Simulation summary

Q: What does HSE06 give for Li2CeSmSe4 in P2/m (remark: 4f levels left out)?
A: The computed band gap is 2.3 eV.

Task: estimate the HSE06+SOC result for Sn<sub>5</sub>SeS<sub>4</sub> in #12.
Answer: σ<sub>3</sub>/τ (undoped, 300 K) 0.59 ×10¹⁸ per Ω m s, σ<sub>3</sub>/τ (undoped, 600 K) 4.6 ×10¹⁸ per Ω m s and σ<sub>3</sub>/τ (undoped, 900 K) 11 ×10¹⁸ per Ω m s

Q: What does r2SCAN with HSE06 band edges give for a vacant In site (VIn) in double perovskite Ba<sub>2</sub>InNbO<sub>6</sub> (in the growth regime where the defect forms most readily)?
A: The energy of formation for net charge 0 with the electron chemical potential at the VBM is 4.38 eV and the energy of formation for net charge -3 with the electron chemical potential at the VBM is 8.15 eV.

In the lab, the interface of Si with Si0.75Ge0.25 shows a conduction band offset of 20 meV (Si0.75Ge0.25's edge is the higher, film, SiGe compressively strained on unstrained Si, type II, heavily doped, uncertainty at least 60 meV, X-ray photoelectron spectroscopy). In the lab, the interface of Si0.75Ge0.25 with Si shows a valence band offset of 0.13 eV (Si0.75Ge0.25's edge is the higher).
Q: What does HSE06+SOC give for Si0.75Ge0.25/Si on Si(001)?
A: The band offset CBM(Si) − CBM(Si<sub>0.75</sub>Ge<sub>0.25</sub>) is -0.077 eV, the band offset VBM(Si<sub>0.75</sub>Ge<sub>0.25</sub>) − VBM(Si) is 0.264 eV, the computed E<sub>g</sub>(Si<sub>0.75</sub>Ge<sub>0.25</sub>) is 0.935 eV and the computed E<sub>g</sub>(Si) is 1.123 eV.

Q: What does r2SCAN+rVV10 give for NaInPaCl<sub>6</sub> in #163?
A: The average Bader volume of Na is 9.1 Å3, the average Bader volume of In is 31.1 Å3, the average Bader volume of Pa is 19.7 Å3 and the average Bader volume of Cl is 35.7 Å3.

Q: What does r2SCAN give for CaZn<sub>4</sub> in #63?
A: The DOS at E<sub>F</sub> is 0.49 per eV per atom.

Task: estimate the PBEsol result for InYPo<sub>2</sub> in #166.
Answer: elastic modulus C<sub>33</sub> 58.05 GPa, elastic modulus C<sub>44</sub> 32.12 GPa, Poisson's ratio (Hill) 0.245, longitudinal wave velocity of the polycrystalline aggregate 2.819 km s⁻¹, v<sub>t</sub> (polycrystal) 1.637 km s⁻¹ and Debye temperature derived from elastic moduli 166.8 K

Q: What does r2SCAN give for Cr<sub>3</sub>Rh<sub>3</sub>S<sub>8</sub> in #2?
A: The average Bader charge of Cr is 1.35 e, the average Bader charge of Rh is 0.53 e and the average Bader charge of S is -0.71 e.

Q: What does r2SCAN+rVV10 give for Ca<sub>2</sub>GaBi<sub>4</sub> in #139?
A: The bare Drude plasma energy is 6.13 eV, the smallest principal Drude plasma energy ħω_p is 2.97 eV, the energy of the lowest plasmon mode is 12.38 eV, the LSPR quality factor −ε′/ε″ (λ = 633 nm) is 0.94, the solar energy absorption of an opaque layer is 26 % and the T<sub>lum</sub> (film thickness 10 nm) is 29 %.

Q: What does r2SCAN give for CaZn<sub>5</sub>Ga<sub>7</sub> in #44?
A: The minimum Zn–Zn interatomic distance is 2.63 angstrom, the shortest Zn–Ga bond length is 2.66 angstrom, the minimum Ga–Ga interatomic distance is 2.68 angstrom and the shortest Ca–Ga bond length is 3.21 angstrom.

Task: estimate the r2SCAN+rVV10 result for Tl2Cu2AuBr6 in P-1.
Answer: magnetization M 0.0 μB/atom

Q: What does r2SCAN give for Y<sub>2</sub>Co<sub>2</sub>Ga<sub>3</sub> in #12?
A: The elastic constant C<sub>46</sub> is 0.9 GPa.

Q: What does r2SCAN+rVV10 give for BiInWSe<sub>5</sub> in #143?
A: The computed lowest direct bandgap is 0.62 eV.

Task: estimate the HSE06 result for BaPO<sub>3</sub> in #225.
Answer: lowest Γ-point phonon frequency excluding acoustic modes (imaginary reported as negative) -501.2 cm-1

Q: What does r2SCAN+rVV10 give for Rb<sub>2</sub>KGaBr<sub>4</sub> in #10?
A: The potassium electric field gradient (V<sub>zz</sub>) is 0.59 ×10²¹ V/m², the (V<sub>xx</sub> − V<sub>yy</sub>)/V<sub>zz</sub> at the K site is 0.38, the K quadrupolar coupling magnitude is 0.864 MHz, the frequency of the uppermost K NQR line is 0.442 MHz, the gallium electric field gradient (V<sub>zz</sub>) is 0.35 ×10²¹ V/m² and the (V<sub>xx</sub> − V<sub>yy</sub>)/V<sub>zz</sub> at the Ga site is 0.32.

Q: What does HSE06 give for a F-for-S substitution (FS) in NdPS in #62 (Wyckoff 4c, x = 0.01, y = 0.25, z = 0.32) (remark: 4f levels left out)?
A: The trap level E<sub>t</sub> − E<sub>v</sub> (+/0) is 0.75 eV and the donor ionization energy (+/0) is 0.02 eV.

Task: estimate the r2SCAN result for Ba2Zn2AsPO in Cm.
Answer: RMS atomic displacement (O, a axis, 298 K) 0.085 angstrom, b-axis RMS displacement of O at 298 K 0.113 angstrom and rms vibrational amplitude of oxygen in the c direction at 298 K 0.113 angstrom

Task: estimate the r2SCAN+SOC result for n-type carriers in La<sub>3</sub>SnO<sub>6</sub> in #36 (remark: The undoped crystal's own electrons and holes change the coefficient by 10 μV/K or more up to 10²⁰ per cm³ at 300 K, up to 10²⁰ at 600 K and up to 10²¹ at 900 K, and the second set's often at heavier doping and lower temperature too. Those values, of which some even have their sign reversed, hang on the overlap, and on giving electrons and holes the same relaxation time. r2SCAN can close a real gap. HSE06 gives these bands no gap).
Answer: Seebeck coefficient S at T = 600 K and doping concentration 1e+18 cm⁻³ 0 μV/K, Seebeck coefficient S at T = 600 K and doping concentration 1e+19 cm⁻³ 0 μV/K, Seebeck coefficient S at T = 600 K and doping concentration 1e+20 cm⁻³ -2 μV/K and Seebeck coefficient S at T = 600 K and doping concentration 1e+21 cm⁻³ 4 μV/K

Q: What does TASK give for ScCuSnS<sub>3</sub> in #40?
A: The computed smallest direct gap is 1.712 eV.

Task: estimate the r2SCAN+rVV10 result for Ba<sub>3</sub>Bi<sub>2</sub>O in #63.
Answer: magnetization M 0.0 μB/atom

Task: estimate the r2SCAN+rVV10 result for Ni(ClO<sub>4</sub>)<sub>2</sub> in #148 (temperature: 300 K).
Answer: cubic anharmonic force as a percentage of the harmonic force at classical thermal displacements 13

Q: What does r2SCAN give for NiAl in R-3?
A: The σ<sub>abs</sub>/V for a small spherical nanoparticle in water at λ = 400–700 nm is 14 μm²/μm³ and the σ<sub>abs</sub>/V for a small spherical nanoparticle in water at λ = 700–1350 nm is 5.3 μm²/μm³.

Task: estimate the r2SCAN result for Cu<sub>3</sub>Si in #47 (remark: metallic, and in good metals electrons carry most of the heat).
Answer: electronic part of the thermal conductivity at room temperature derived from the electrical resistivity via the W–F law 100 W m⁻¹ K⁻¹, Pugh ratio (K/G) 3.94, longitudinal acoustic velocity 5.22 km s⁻¹, transverse wave speed c<sub>T</sub> 2.27 km s⁻¹, Debye sound velocity v<sub>D</sub> 2.57 km s⁻¹, Debye temperature (Θ<sub>D</sub>) 336 K and theoretical minimum κ<sub>L</sub> 1.1 W m⁻¹ K⁻¹

Task: estimate the r2SCAN result for Pt<sub>2</sub>SbAs in #156.
Answer: ħω_p 6.39 eV, r.m.s. Fermi speed 9.54 ×10⁵ m/s, resistivity–mean free path product (ρλ) 12.0 ×10⁻¹⁶ Ω m², lowest Drude plasma frequency 5.00 eV, Drude plasma energy (maximum over directions) 6.98 eV and resistivity × MFP along the best axis 10.1 ×10⁻¹⁶ Ω m²

Task: estimate the r2SCAN result for Sc<sub>3</sub>Hf<sub>3</sub>TiN<sub>8</sub> in #166.
Answer: DOS at E<sub>F</sub> 0.11 per eV per atom

Task: estimate the r2SCAN result for Ba(OCN)I in #62.
Answer: frequency of the highest polar LO mode 2288 cm-1

Q: What does r2SCAN+rVV10 give for Ba<sub>2</sub>AlSbAs in #11?
A: The shortest Al–As bond length is 2.35 angstrom, the shortest Al–Sb bond length is 2.71 angstrom and the shortest Ba–As bond length is 3.11 angstrom.

Task: estimate the r2SCAN result for the (100) surface of MnFeNi2B3 in Pnma.
Answer: surface energy per unit area 2.3 J/m²

Q: What does r2SCAN give for V2Cu3Ni3 in Pmmm?
A: The atomic volume is 12 Å³ per atom.

Experiment gives HfO2 (monoclinic, P21/c) a thermal conductivity of 1.14 W/(m K). Experiment gives HfO2 (phase not stated) a thermal conductivity of 1.73 W/(m K) (ceramic).
Q: What does Boltzmann equation in PET-MAD, on a structure that the potential relaxed and DFT didn't give for HfO<sub>2</sub> in #136 (temperature: 300)?
A: The coherence fraction κ<sub>C</sub>/κ<sub>L</sub> at room temperature (MLIP, BTE) is 0.97 %, the relative weight of the four-phonon channel in the scattering of phonons that carry heat, from MLIP-based Boltzmann transport at room temperature is 4.6 %, the Λ at κ<sub>cum</sub>/κ<sub>L</sub> = 0.5 (MLP-based phonon BTE, 300 K) is 41.4 nm, the lattice thermal conductivity along the a axis at room temperature from the Boltzmann transport equation with a machine learning interatomic potential is 21.91 W m⁻¹ K⁻¹, the κ<sub>ph</sub>,b (300 K, MLIP + BTE) is 21.91 W m⁻¹ K⁻¹ and the lattice contribution to the c-axis thermal conductivity at room temperature from Boltzmann transport theory with a machine learning potential (MLP) is 31.13 W m⁻¹ K⁻¹.

Q: What does r2SCAN give for Sc<sub>6</sub>Pt<sub>5</sub> in #71?
A: The optical reflectivity R at 450 nm is 30 %, the optical reflectivity R at 550 nm is 44 %, the optical reflectivity R at 633 nm is 59 % and the optical reflectivity R at 650 nm is 61 %.

Task: estimate the r2SCAN shifted to the HSE06 gap result for Rb<sub>2</sub>Pb<sub>2</sub>Ge<sub>2</sub>O<sub>7</sub> in #164.
Answer: direct absorption onset at α = 1 μm⁻¹ 4.46 eV, computed offset of the absorption onset above the band gap 0.18 eV, direct absorption onset at α = 10 μm⁻¹ 4.60 eV, α<sub>direct</sub> at λ = 589 nm 0.00 per μm and theoretical maximum power conversion efficiency of a 0.5 μm thick solar cell from direct absorption 0.0 %